DFT results

compound  symmetry  theory  result
tetragonal ZrTaN  P4/nmm  DFT (r2SCAN)  cell volume V (6 atoms) 86.75 Å³; volume per atom 14.46 Å³
C15H13NO3  P-1  r²SCAN+rVV10  cell volume V 576.0 Å³; number of atoms in the cell 64
orthorhombic ordered Mg0.25Zn0.75O  Pmm2  DFT (PBEsol)  cell volume V (8 atoms) 95.03 Å³; volume per atom 11.88 Å³
monoclinic AgAuAs2Te2  P2_1  r²SCAN+rVV10  cell volume V (Z = 2) 303.0 Å³
hexagonal Sc3Mg3Pt2  P-62m  DFT (r2SCAN)  cell volume V (Z = 1) 163.4 Å³; volume per atom 20.42 Å³
tetragonal Y3Pd5Cu2  P4/mbm  DFT (r2SCAN)  cell volume V 360.6 Å³; number of atoms in the cell 20
tetragonal Ta3Ga2  P4/mbm  rSCAN  cell volume V 165.1 Å³; number of atoms in the cell 10
Ge2P2S6  Pc  r²SCAN+rVV10  cell volume V (Z = 2) 456.0 Å³
hexagonal SrPtCu4  P-6m2  DFT (r2SCAN)  cell volume V 98.27 Å³; number of atoms in the cell 6; volume per atom 16.38 Å³
tetragonal AuSn  I4/mmm  WC  cell volume V (Z = 2) 90.48 Å³
tetragonal VPtGa  I4mm  r²SCAN+SOC  cell volume V 84.74 Å³; number of formula units Z 2; volume per atom 14.12 Å³
YPtGe  Pnma  DFT-LDA  cell volume V 221.5 Å³; number of atoms in the cell 12; volume per atom 18.46 Å³
BiAlO3  C2/m  MACE-MPA-0 (machine-learned potential)  cell volume V 262.7 Å³; number of atoms in the cell 20
LaAu2Zn3  P6/mmm  DFT (r2SCAN)  cell volume V 115.1 Å³; number of atoms in the cell 6
monoclinic VO2F (vanadium dioxyfluoride)  Cc  DFT (r2SCAN)  cell volume V 585.6 Å³; number of atoms in the cell 48
hexagonal FeMo7S16  P-6m2  r²SCAN+rVV10  cell volume V 432.0 Å³; number of atoms in the cell 24
monoclinic TaW2ZrSe5S3  Pm  PBE+D3(BJ)  cell volume V 243.4 Å³; number of formula units Z 1
rhombohedral MoH3F3  R3m  rev-vdW-DF2  cell volume V (hexagonal axes) 175.6 Å³; number of atoms in the cell 21; volume per atom 8.362 Å³
monoclinic Sc4AlInN6  C2/m  DFT (r2SCAN)  cell volume V 266.2 Å³; number of atoms in the cell 24
orthorhombic Ba4AuAsO  Cmcm  r²SCAN+rVV10  cell volume V (Z = 4) 910.3 Å³
tetragonal Ru2NiGa2  I4mm  DFT (r2SCAN)  cell volume V (10 atoms) 129.7 Å³
rhombohedral TaNb2WC4  R3m  DFT-LDA  cell volume V (hexagonal axes) 258.1 Å³; number of atoms in the cell 24
trigonal Mo3Se4Te2  P3m1  r²SCAN+D3(BJ)  cell volume V (Z = 1) 204.4 Å³; volume per atom 22.71 Å³
trigonal MgCdS2  P3m1  DFT-LDA  cell volume V 92.84 Å³; number of formula units Z 1